Simulation summary

PBE+D3(BJ) run on C1 S2 Zr2 (space group I4/mmm, tetragonal) finished: volume of the unit cell (Z = 2) = 196.5 Å³